Calculated properties

When Y2Fe17C2 (C2/m) is calculated with DFT (PBE), the cell volume is 527.9 Å³ and the number of formula units Z is 2.